First-principles data

According to r2SCAN meta-GGA, Li4NCl (No. 166) (at T = 300 K) has a median free path (heat carriers) of 7.3 nm, a median speed (heat carriers) of 3.8 km/s and a median lifetime (heat carriers) of 2.1 ps.

According to r2SCAN meta-GGA, FeMnTa (No. 74) has a field gradient Vzz (Ta) of 0.99 ×10²¹ V/m², a field gradient's asymmetry (Ta) of 0.14, a quadrupole coupling size (Ta) of 75.8 MHz, a highest NQR line (Ta) of 16.2 MHz, a field gradient Vzz (Mn) of -3.40 ×10²¹ V/m² and a field gradient's asymmetry (Mn) of 0.03.

According to r2SCAN meta-GGA, Na3B7O12 (No. 2) has a strongest infrared line of 901 cm-1, a strongest infrared line's intensity of 2410 km/mol, a total infrared intensity of 17396 km/mol and a highest polar longitudinal frequency of 1526 cm-1.

According to r2SCAN meta-GGA, AlHg2CuSe4 (No. 82) has a density of 6.65 g/cm³, an energy above competing phases of 1 meV/atom and a cohesive energy of 2.82 eV/atom.

According to r²SCAN+rVV10, PaScSe4 (No. 12) has a mean electron effective mass of 5.20 m_e.

According to r2SCAN meta-GGA, Ag2Cu2TiTe4 (I-42m) has a hole mass (harmonic mean over directions) of 0.561 m_e.

According to r²SCAN+rVV10 shifted to the HSE06 gap, C16H19BrN2O2 (No. 4) has a refractive index at 589 nm (along b) of 1.67, a refractive index at 589 nm (at 9° from c) of 1.77 and a refractive index at 589 nm (nearly perpendicular to the bc plane) of 1.81.

At the r2SCAN meta-GGA level, Au4La3Sr3 (No. 38) shows a daylight through a 10 nm film of 41 %, a width of hyperbolic range of 0.00 eV and a mean interband ε2 from 800 to 2500 nm of 41.